DFT results

compound & space group & case & method & remark & result \\
\hline
BiCoSnO5 & C2/c & - & r2SCAN+U & - & field gradient Vzz (Bi) 45.0 ×10²¹ V/m²; field gradient's asymmetry (Bi) 0.46; quadrupole coupling size (Bi) 459 MHz; highest NQR line (Bi) 75.2 MHz; field gradient Vzz (Co) -15.4 ×10²¹ V/m²; field gradient's asymmetry (Co) 0.02 \\
CaRh6P4 & P-6m2 & - & r²SCAN & - & resistivity times mean free path along worst axis 18.9 ×10⁻¹⁶ Ω m² \\
ZrPd & No. 129 & constrained to the TaPd lattice & r²SCAN & - & mean distance to the nearest neighbour 2.682 Å; mean distance from the Zr site to its 14 nearest neighbours 2.992 Å \\
Y2Ir3CuP4 & No. 115 & - & r²SCAN & - & nearest neighbours (Ir–P) 2.33 Å; nearest neighbours (Cu–P) 2.43 Å; nearest neighbours (Y–P) 3.10 Å \\
Cs2PuBr5Cl & No. 8 & - & r2SCAN+U & - & net magnetic moment 0.00 μB per atom \\
BaGaAl3 & I4mm & - & r²SCAN & - & permittivity at 633 nm (ε1) 7.8; permittivity at 633 nm (ε2) 32 \\
SrAg10In2 & No. 69 & - & r²SCAN & - & mean Bader charge (Sr) 1.43 e; mean Bader charge (Ag) -0.18 e; mean Bader charge (In) 0.19 e \\
Y6Te3Se2 & No. 166 & - & r2SCAN+rVV10 & - & bulk modulus 68 GPa \\
VSbO4 (vanadium antimonate) & No. 109 & at T = 300 K & r²SCAN & - & frequency below which heat is carried in 100 nm grains (50%) 127 cm-1; frequency below which heat is carried in 100 nm grains (90%) 289 cm-1 \\
AgNi2In & No. 194 & - & HSE & doubtful: it includes the strain energy of another functional's geometry & formation energy 0.09 eV per atom \\
HfV2N3 & No. 11 & constrained to the HfTi2N3 lattice & HSEsol & - & calculated band gap 0.00 eV \\
KAcTe2 & Fd-3m & - & r2SCAN+rVV10 & - & formation energy -1.76 eV per atom \\
CaRh6Bi4 & No. 187 & - & r²SCAN & - & mean Bader charge (Ca) 1.41 e; mean Bader charge (Rh) -0.42 e; mean Bader charge (Bi) 0.28 e \\
Zr3CP & No. 63 & - & r²SCAN & - & volume 16.7 Å³ per atom \\
Zn15SnO16 & No. 8 & - & r²SCAN & - & electronic permittivity by r2SCAN 5.17 \\
low-temperature 2H-barium manganese trioxide & - & - & r2SCAN+U and HSE06 & - & largest longitudinal e 1.52 C/m²; largest longitudinal d 7.4 pC/N; largest shear d 4.2 pC/N; size of hydrostatic d 10.5 pC/N; largest longitudinal g 17.9 mV m/N; largest clamped film e31f 0.32 C/m² \\
Co12Rh13H7 & No. 166 & - & r²SCAN & - & calculated band gap 0.00 eV \\
ScZrPt2Sn2 & No. 160 & - & r²SCAN & - & mean Bader charge (Sc) 1.67 e; mean Bader charge (Zr) 1.78 e; mean Bader charge (Pt) -1.87 e; mean Bader charge (Sn) 0.14 e \\
TlSn2Br5 & No. 140 & - & r2SCAN+rVV10 and r2SCAN & - & electron Frohlich coupling 4.21; electron polaron binding 61 meV; hole Frohlich coupling 7.60; mean longitudinal polar phonon 15 meV \\
NiSiSb & No. 14 & - & r²SCAN & - & colour CIELAB (L*) 82; colour CIELAB (a*) 1; colour CIELAB (b*) -2; colour CIELAB (C*) 2 \\
La3AsO3 & No. 148 & - & r²SCAN & - & energy above hull 83 meV/atom; cohesive energy 6.38 eV/atom; density 5.71 g/cm³ \\
Ba2ZnS3 & No. 62 & - & r²SCAN & - & shear modulus 27 GPa; Young's modulus 68 GPa \\
WSe2(0001) with a SrMg2N2(0001) overlayer & - & - & r2SCAN+rVV10 & - & work of separation 0.462 J/m²; shortest distance across 2.89 Å; interface dipole -0.457 eV \\
TlMnOSe & No. 129 & - & GGA-PBEsol & - & volume 20.7 Å³ per atom \\